Simulation summary

formula; symmetry; case; experiment; functional; remark; calculated band gap [eV]
CdAg2SiSe3Te; Cm, No. 8; -; -; DD-r2SCANH; -; 1.37
LaCsO2; R-3m, No. 166; -; -; HSE; -; 3.98
SnMgAsP; Cc, No. 9; -; -; HSE; -; 1.69
Hg2PbTe3; P-3m1, No. 164; -; -; revTPSS; -; 0.00
Zn2LaCa; Fm-3m, No. 225; -; -; r²SCAN; -; 0.00
ordered SnSe0.5Te0.5; Pmm2, No. 25; fixed Pb2SeTe cell; -; r²SCAN; doubtful: the gap is so narrow that the bands may be crossed or inverted; 0.09
thallium tetracyanoborate (TlBC4N4); I4_1/a, No. 88; start: r²SCAN; -; GW (G₀W₀@r2SCAN); -; 8.04
tellurium(IV) iodide (TeI4); I4_1/amd, No. 141; -; -; PBE0; -; 3.40
Rb4AuICl2; P2/m; -; -; r2SCAN+rVV10; -; 3.54
Nb2Ni; P4/nmm; on the lattice of Nb2Pd; -; optB86b-vdW; -; 0.00
Y2Ir2Ga; Immm; -; -; GGA-PBEsol; -; 0.00
Ru2Ge3; P-4c2; -; band gap 0.34 eV (tetragonal high-temperature phase, high-temperature phase, gap derived from resistivity, resistivity vs temperature); HSEsol; -; 0.76
Ni5In3; Cmmm; +1.6% biaxial strain in the (010) plane, other dimensions held; -; HSEsol; -; 0.00
TaS4; C2/c, No. 15; -; -; HSE; -; 1.29
tetragonal caesium perrhenate; I4_1/amd, No. 141; -; -; HSE; -; 5.89
TaCo4Al5; P4/mmm; (110) surface, 4.0 Å film; -; GGA-PBEsol; -; 0.00